- GaAlSb2 (R3m), Sb_i, growth conditions most conducive to defect formation: r²SCAN+rVV10 with HSE06 band edges formation energy E_f of the defect with charge +1 for a Fermi level at the top of the valence band 2.97 eV, formation energy E_f of the defect with charge 0 for a Fermi level at the top of the valence band 3.51 eV, formation energy E_f of the defect with charge -1 for a Fermi level at the top of the valence band 4.11 eV, formation energy E_f of the defect with charge -2 for a Fermi level at the top of the valence band 5.88 eV, formation energy E_f of the defect with charge -3 for a Fermi level at the top of the valence band 6.80 eV
- Cd5OS4 (I-4m2), F_S, Wyckoff 4f, x = 0, y = 0.5, z = 0.66, most favourable chemical potentials for this defect: r²SCAN with HSE06 band edges formation energy E_f of the defect with charge +1 for a Fermi level at the top of the valence band -0.97 eV, formation energy E_f of the defect with charge 0 for a Fermi level at the top of the valence band 0.75 eV, formation energy E_f of the defect with charge -1 for a Fermi level at the top of the valence band 2.85 eV
- Zn4Te3Se (P-43m), Li_Zn, growth conditions most conducive to defect formation: r²SCAN+rVV10 with HSE06 band edges formation energy E_f of the defect with charge 0 for a Fermi level at the top of the valence band 0.97 eV, formation energy E_f of the defect with charge -1 for a Fermi level at the top of the valence band 1.05 eV
- Ag2BeSnSe4 (I-42m), interstitial H, in the growth that favours it most: r²SCAN+rVV10 with HSE06 band edges (remark: further charges may be stable) formation energy E_f of the defect with charge +1 for a Fermi level at the top of the valence band 0.92 eV, formation energy E_f of the defect with charge -1 for a Fermi level at the top of the valence band 2.45 eV